Au1 In3 Mg6 (P21/m) / DFT (r2SCAN) / gold 5d density of states at the Fermi energy per eV per gold atom 0.045 / indium 5s density of states at the Fermi energy per eV per indium atom 0.094 / indium 5p density of states at the Fermi energy per eV per indium atom 0.42